DFT results

PBEsol run on FeCo2Pt in P4mm, neutral C interstitial defect (C_i), 32-atom host supercell, chemical potentials taken from the elemental phases finished: defect formation energy = 0.56 eV
r2SCAN run on HfZr3Sb2P2 in P3m1, neutral Zr vacancy (site 1 of 3), 32-atom cell, from the pure elements finished: defect formation energy = 3.79 eV
LDA run on CaSO4 in I4_1/a, neutral S vacancy (V_S), 24-atom host supercell, chemical potentials taken from the elemental phases (remark: doubtful: it includes the strain energy of another functional's geometry) finished: defect formation energy = 9.91 eV
r2SCAN+rVV10 run on LiCa3AlAs2S2 in P2/m, neutral S vacancy (V_S), S-rich conditions finished: defect formation energy = 5.42 eV
optPBE-vdW run on MoNi7 in Fm-3m, neutral Mo on the Ni site (Mo_Ni) (next to 12 Ni), in the nickel-rich limit, using a cell of 32 atoms (remark: doubtful: it includes the strain energy of another functional's geometry) finished: defect formation energy = -0.67 eV
HSE06 run on AgSbTe2 in P-3m1, neutral Te on the Ag site (Te_Ag) (site 1 of 2), 36-atom host supercell, chemical potentials taken from the elemental phases (remark: doubtful: it includes the strain energy of another functional's geometry) finished: defect formation energy = -0.06 eV
HSE06 run on Y2Pd4GaSn3 in P-4m2, neutral Pd vacancy (V_Pd) (site 3 of 3), 30-atom host supercell, chemical potentials taken from the elemental phases (remark: doubtful: it includes the strain energy of another functional's geometry) finished: defect formation energy = 1.45 eV
r2SCAN+D3(BJ)-ATM run on Zr6RhAs2 in P31m, neutral Zr vacancy (V_Zr) (13-fold site), 27-atom host supercell, chemical potentials taken from the elemental phases finished: defect formation energy = 3.07 eV
MACE-MPA-0 (machine-learned potential) run on SrPdIn in P-6m2, neutral Pd vacancy (V_Pd), 36-atom host supercell, chemical potentials taken from the elemental phases finished: defect formation energy = 1.43 eV
AM05 run on MgTiNb2O8 in C2, neutral Nb vacancy (V_Nb) (4-fold site), 24-atom host supercell, chemical potentials taken from the elemental phases (remark: doubtful: it includes the strain energy of another functional's geometry) finished: defect formation energy = 15.50 eV
r2SCAN+rVV10 run on CdInPS in R3m, neutral S vacancy (V_S), S-rich conditions finished: defect formation energy = 3.10 eV
r2SCAN run on ordered Hf0.5Zr0.5STe, neutral Te vacancy (V_Te) (next to 2 Hf and 1 Zr) in a sheet, 36-atom host supercell, chemical potentials taken from the elemental phases finished: defect formation energy = 2.50 eV
r2SCAN run on Hf3Ti2W3C4 in P3m1, neutral Ti-on-Hf antisite (site 3 of 3), 48-atom cell, from the pure elements (remark: doubtful: the cells may differ in a second way, such as a distortion that only some of them made, so their differences needn't come from the stated change) finished: defect formation energy = -0.13 eV
r2SCAN run on Mo6IrCu in Pm-3, neutral Mo-on-Ir antisite, 32-atom cell, from the pure elements finished: defect formation energy = 0.93 eV
r2SCAN run on ordered TiGe0.25Si0.75 in P2_1/m, neutral Si vacancy (V_Si), Wyckoff position 2e at (0.85, 0.25, 0.27), Si-rich limit finished: defect formation energy = 2.36 eV
HSE06 run on RuRhCo in I4mm, neutral Rh vacancy (V_Rh), 27-atom host supercell, chemical potentials taken from the elemental phases (remark: doubtful: it includes the strain energy of another functional's geometry) finished: defect formation energy = 1.66 eV